Simulation summary

Formula & Space group & System & Method & Remark & Result \\
\hline
Hf$_2$GaC & P6$_3$/mmc & - & r²SCAN & - & incompressibility 150 GPa \\
C16H16Cl4N2O6U & P-1 & - & r2SCAN+rVV10 & - & electron occupation of the 5f subshell per uranium atom 2.7; mean energy of the filled uranium 5f states measured from the valence band edge -1.51 eV; electron occupation of the 2p subshell per carbon atom 2.7; mean energy of the filled carbon 2p states measured from the valence band edge -4.79 eV; electron occupation of the 2p subshell per oxygen atom 4.5; mean energy of the filled oxygen 2p states measured from the valence band edge -3.08 eV \\
C17H14ClNO2 & P-1 & - & r2SCAN+rVV10 shifted to the HSE06 gap & - & refractive index extrapolated to infinite wavelength 1.85; clamped-ion dielectric permittivity ε(∞) 3.41; index of refraction at 589 nm 1.93; birefringence in the long-wavelength limit 0.541; optical birefringence at 589 nm 0.673; Abbe number (ν$_d$) 12 \\
CuHg2BS4 & I-4 & - & HSE06 with spin–orbit coupling & - & thermopower of the undoped material at 900 K assuming DOS-proportional scattering -682 uV/K \\
NbMoC & Fdd2 & - & r²SCAN & - & incompressibility 273 GPa \\
elemental silicon & - & Sn–Al complex (Sn$_{\mathrm{Si}}$–Al$_{\mathrm{Si}}$) & HSE06 & Al_Si–Sn_Si(0) may not be converged; shallow levels aren't counted & highest stable charge state 0 e \\
Lu$_6$WO$_{12}$ & R$\bar{3}$ & - & r²SCAN & - & vibrational free energy at 50 K 61 meV per atom; vibrational free energy at 100 K 59 meV per atom; vibrational free energy at 200 K 48 meV per atom; vibrational free energy at 298 K 29 meV per atom; vibrational free energy at 600 K -66 meV per atom; vibrational free energy at 1000 K -248 meV per atom \\
PtSnTe & Pca21 & - & HSE06 with spin–orbit coupling & - & electron effective mass along the lightest direction 0.29 mₑ; conduction-band effective mass along the heaviest axis 0.76 mₑ; electron density-of-states effective mass 0.46 mₑ; effective density of states at the conduction band edge at room temperature 7.8e+18 cm^-3; effective mass (holes) 0.27 mₑ; smallest eigenvalue of the hole effective mass tensor 0.19 mₑ \\
Zr$_6$PtSn & Pm$\bar{3}$ & - & PET-OMAD-S (machine-learned potential) & - & average volume per atom 20.4 A^3/atom \\
MgCuO₂ & I4₁/amd & calculated at 600 K & r²SCAN & - & phononic part of the thermal conductivity for heat flow along the crystallographic a axis 12 W/(m·K); b-axis lattice thermal conductivity 12 W/(m·K); c-axis lattice thermal conductivity 4.3 W/(m·K) \\
Pt$_3$Zn & C2/m & - & r²SCAN & - & average interband ε₂ between 800 and 2500 nm 45 \\
aragonite (calcium carbonate) & - & S dopant on an O site, Wyckoff 4c, x = 0.1, y = 0.25, z = 0.58 & r2SCAN with HSE06 band edges & further charges may be stable & transition level ε(2+/+) measured from the VBM 0.99 eV; transition level ε(2+/+) measured down from the CBM 5.22 eV; transition level ε(+/0) measured from the VBM 1.11 eV; transition level ε(+/0) measured down from the CBM 5.11 eV \\